When ClSbTe (P6_3mc) is calculated with rev-vdW-DF2, the calculated smallest direct gap is 0.851 eV.
When a Cl dopant on a F site in manganese hexafluorotitanate (Fm-3m) (site fraction 1/24) is calculated with DFT-r2SCAN, the net spin moment of the cell is 20 μB and the largest spin moment on one atom is 4.387 μB.
We ran DFT-r2SCAN on CaSnSr (P4/nmm) and found that its hole mass (in the ab plane) is 0.67 m_e and its hole mass (along c) is 6.3 m_e.
When Mo2ReSSe5 (Cm) is calculated with rVV10 (remark: without LO-TO splitting), the highest zone-center phonon is 360 cm⁻¹.
When Ge2PtTi2 (C2/m) is calculated with DFT-r2SCAN, the formation energy is -0.67 eV per atom.
We ran DFT-r2SCAN on Ga3MgNi4Y2 (P-4m2) and found that its mean Bader charge (Y) is 1.73 e, its mean Bader charge (Mg) is 1.51 e, its mean Bader charge (Ni) is -0.95 e and its mean Bader charge (Ga) is -0.39 e.
When the (001) surface of ullmannite-type IrSbSe (P213) (9.3 Å film) is calculated with DFT-HSE06, the surface ionization energy is 5.20 eV.
When BeS4Zn3 (I-42m) is calculated with DFT-r2SCAN (remark: signs depend on the cell's orientation), the piezoelectric stress coefficient (e14) is -0.07 C/m² and the piezoelectric stress coefficient (e36) is -0.05 C/m².
We ran DFT-r2SCAN on Na2NpMoO6 (P21/c) and found that its nearest neighbours (Mo–O) is 1.92 Å, its nearest neighbours (Np–O) is 2.20 Å and its nearest neighbours (Na–O) is 2.37 Å.
As measured, YSi2 (phase not stated) has a work function of 3.48 eV (thermionic emission). We ran DFT-r2SCAN on the ThSi2-type yttrium disilicide (103) surface and found that its work function is 4.31 eV.
We ran r2SCAN shifted to the HSE06 gap + SOC on O6PbRa2Th (R-3) and found that its onset of direct absorption at 1 per μm is 4.28 eV, its calculated onset above band gap is 0.89 eV, its onset of direct absorption at 10 per μm is 4.28 eV, its direct absorption at 589 nm is 0.00 per μm and its efficiency of an ideal solar cell 0.5 μm thick by direct absorption is 0.0 %.
We ran DFT-r2SCAN on the AsPU (001) surface (P4/nmm) (P termination above U) and found that its tensile surface stress averaged over directions is 2.5 N/m.
When Mg2MoPd9 (P4/mmm) is calculated with DFT-r2SCAN, the plasma frequency is 3.29 eV, the rms Fermi velocity is 3.12 ×10⁵ m/s, the resistivity times mean free path is 18.0 ×10⁻¹⁶ Ω m², the lowest plasma frequency is 2.10 eV, the highest plasma frequency is 3.75 eV and the resistivity times mean free path along best axis is 15.1 ×10⁻¹⁶ Ω m².
When F4HNP2 (P2_1/c) is calculated with r2SCAN+rVV10, the electrons per atom (filled shells, F 2p) is 5.5 and the band centre from the valence band top (filled shells, F 2p) is -5.23 eV.
When AcCs2I6Na (Fm-3m) is calculated with r2SCAN+rVV10, the energy above hull is 69 meV/atom, the cohesive energy is 3.23 eV/atom, the density is 4.31 g/cm³ and the formation energy with spin-orbit coupling is -1.694 eV/atom.
We ran DFT (LDA) on the (100) surface of CaLa2O2 (I4/mmm) (8.2 Å film) (remark: doubtful) and found that its density of states within about 0.2 eV of the Fermi level is 0.815 states/eV per atom.